Formula  Space group  Theory  Result
Nb6RuPt  No. 200  r2SCAN  cell volume 137.3 Å³; number of atoms in the cell 8
Cs2Pd(NO3)4  P21/c  r2SCAN  unit cell volume (Z = 2) 664.6 Å³
Mg2MnGaN4  No. 31  r2SCAN  unit-cell volume 186.7 Å³; number of atoms in the cell 16
Mo4S5SeTe2  No. 8  rev-vdW-DF2  unit cell volume 485.4 Å³; number of formula units Z 2; volume per atom 20.23 Å³
SrCuZn6  No. 123  r2SCAN  cell volume 145.0 Å³; number of atoms in the cell 8
Al2TaNbO8  No. 8  PBEsol  unit cell volume 282.6 Å³; number of atoms in the cell 24; volume per atom 11.77 Å³
LaPrAl2O6  No. 155  r2SCAN  volume of the conventional unit cell (hexagonal axes) 324.9 Å³; number of formula units Z 3
TaMoN2  P-3m1  PBEsol  unit-cell volume 40.86 Å³; number of formula units Z 1
PdAg  P-6m2  r2SCAN  unit-cell volume 31.97 Å³; number of formula units Z 1
TaWSi3C5  P3m1  PBEsol  unit-cell volume (Z = 1) 115.2 Å³
scandium fluoride (ScF3)  No. 221  r2SCAN+D3  conventional cell volume (4 atoms) 65.16 Å³
B3 aluminum phosphide  -  PET-OMAD-S (machine-learned potential)  unit cell volume 163.7 Å³; number of formula units Z 4
KPbCuCl4  No. 11  r2SCAN+rVV10  volume of the unit cell (Z = 2) 352.0 Å³; volume per atom 25.14 Å³
La2RhSe  No. 166  r2SCAN+SOC  unit cell volume (hexagonal axes) 333.2 Å³; number of formula units Z 3; volume per atom 27.77 Å³
Hf3TiS3Se5  No. 6  PET-MAD-S 1.6+D3(BJ) (machine-learned potential)  cell volume 279.1 Å³; number of atoms in the cell 12
Ca8MgNiPtCd  Imm2  r2SCAN  unit cell volume 1448 Å³; number of atoms in the cell 48; volume per atom 30.16 Å³
Cr3As  Pm-3n  r2SCAN  cell volume V (8 atoms) 105.0 Å³
Ge2Bi2SeTe4  No. 8  PBEsol  unit cell volume (18 atoms) 548.4 Å³
V2Ru4ZnSi  No. 129  MACE-MPA-0 (machine-learned potential)  unit-cell volume (16 atoms) 213.7 Å³
Al2MoO6  No. 136  MACE-MPA-0+D3(BJ) (machine-learned potential)  cell volume (18 atoms) 176.6 Å³
RuNi  No. 59  HSE06  volume of the unit cell (4 atoms) 47.73 Å³; volume per atom 11.93 Å³
BaSr5Ni2O8  No. 5  PBEsol  cell volume (32 atoms) 497.6 Å³; volume per atom 15.55 Å³
potassium manganese chloride (KMnCl3)  No. 62  r2SCAN+U+rVV10  unit cell volume (20 atoms) 477.2 Å³; volume per atom 23.86 Å³
LiThNS  No. 166  optB88-vdW  unit cell volume (hexagonal axes) 430.1 Å³; number of atoms in the cell 24